Ge$_{0.16}$Si$_{0.45}$Te$_{0.2}$Se$_{0.19}$ glass was studied in r2SCAN with HSE06's shift (remark: a learned potential made the glass), where its refractive index at 1550 nm equals 3.355.

Within r2SCAN with HSE06's shift, amorphous Ge50Si10Se40 (remark: a learned potential made the glass) is found to have a refractive index at 1550 nm of 3.889.

Within r2SCAN with HSE06's shift, Ga$_{0.28}$Ge$_{0.31}$Se$_{0.41}$ glass (remark: a learned potential made the glass) is found to have a refractive index at 1550 nm of 3.538.

Within r2SCAN with HSE06's shift, As$_{0.08}$P$_{0.1}$Te$_{0.16}$Se$_{0.66}$ glass (remark: a learned potential made the glass) is found to have a refractive index at 1550 nm of 3.061.

Within r2SCAN with HSE06's shift, Sb$_{0.16}$Te$_{0.7}$Se$_{0.14}$ glass (remark: a learned potential made the glass) is found to have a refractive index at 1550 nm of 4.652.

amorphous Ge36As29Se35 was studied in r2SCAN with HSE06's shift (remark: a learned potential made the glass), where its refractive index at 1550 nm equals 3.749.

Ge$_{0.36}$As$_{0.2}$Te$_{0.19}$Se$_{0.25}$ glass was studied in r2SCAN with HSE06's shift (remark: a learned potential made the glass), where its refractive index at 1550 nm equals 3.864.

Within r2SCAN with HSE06's shift, Ge$_{0.37}$Sb$_{0.27}$S$_{0.36}$ glass (remark: a learned potential made the glass) is found to have a refractive index at 1550 nm of 4.124.

In$_{0.17}$Te$_{0.83}$ glass was studied in r2SCAN with HSE06's shift (remark: a learned potential made the glass), where its refractive index at 1550 nm equals 4.504.

amorphous Si37Te39Se24 was studied in r2SCAN with HSE06's shift (remark: a learned potential made the glass), where its refractive index at 1550 nm equals 2.654.

Within r2SCAN with HSE06's shift, Ge$_{0.42}$Se$_{0.25}$S$_{0.33}$ glass (remark: a learned potential made the glass) is found to have a refractive index at 1550 nm of 2.727.

Ge$_{0.25}$Sb$_{0.15}$Te$_{0.6}$ glass was studied in r2SCAN with HSE06's shift (remark: a learned potential made the glass), where its refractive index at 1550 nm equals 4.714.

Within r2SCAN with HSE06's shift, amorphous Sb55In13Se32 (remark: a learned potential made the glass) is found to have a refractive index at 1550 nm of 5.170.

Within r2SCAN with HSE06's shift, amorphous As13Si7Te80 (remark: a learned potential made the glass) is found to have a refractive index at 1550 nm of 4.404.

Ge$_{0.15}$As$_{0.45}$Se$_{0.4}$ glass was studied in r2SCAN with HSE06's shift (remark: a learned potential made the glass), where its refractive index at 1550 nm equals 3.067.

Within r2SCAN with HSE06's shift, Ge$_{0.35}$Sb$_{0.2}$Se$_{0.45}$ glass (remark: a learned potential made the glass) is found to have a refractive index at 1550 nm of 3.937.